Simulation summary

Formula; Space group; Functional; Net magnetic moment [μB/formula unit]
Y2AcPd; Pnma; DFT (r2SCAN); 0.82
sulvanite-type copper tantalum telluride; -; DFT (PBE); 0.00
Al3O3(PO4); R3m; hybrid DFT (HSE06); 0.00
Ir5Pt4; I4/mmm; DFT (r2SCAN); 0.00